Cd$_{3}$Ga$_{2}$Li$_{3}$Nb$_{4}$O$_{8}$ (No. 164) was studied in DFT-r2SCAN, where its net magnetic moment equals 0.00 μB per formula unit. Within r²SCAN+U+rVV10, I$_{5}$Rb$_{2}$V (No. 8) is found to have a total magnetization per formula unit of 0.00 μB. Within DFT-r2SCAN, BaGa$_{2}$O$_{3}$S (No. 44) is found to have a magnetic moment of 0.00 μB per formula unit. MgAuIn (P-62m) was studied in DFT-PBE, where its net magnetic moment equals 0.00 μB/formula unit. HfZnAl (Imma) was studied in DFT-r2SCAN (remark: the magnetic order is undecided), where its magnetic moment equals 0.00 μB/formula unit. Mn$_{2}$O$_{7}$Sr$_{3}$ (No. 139) was studied in r²SCAN+U, where its magnetic moment equals 0.00 μB per formula unit. Within DFT-PBEsol, MnNa$_{2}$SSnTe$_{3}$ (No. 8) (remark: another spin order may be lower) is found to have a magnetic moment of 4.20 μB per formula unit. Within DFT-r2SCAN, LaScN2 (P63/mmc) is found to have a total spin moment per formula unit of 0.00 μB.